Q: What does SevenNet-0 (machine-learned potential) give for BBiSi2 in I-42d?
A: The softest optical mode frequency at q = 0 (negative if unstable) is -84.80 cm^-1.

Q: What does r2SCAN+D3(BJ)-ATM give for a neutral Se vacancy (site 1 of 4) in a sheet of In7GaSe8 (32-atom cell) (remark: doubtful)?
A: The electron affinity is 4.55 eV.